First-principles data

When intermetallic WMo$_2$Co$_2$ (I4mm, No. 107) is calculated with DFT-r2SCAN, the cell volume V (Z = 2) is 137.1 Å³.

When Li4HfS4 (I-42m) is calculated with HSE12s, the cell volume V (Z = 2) is 392.7 Å³.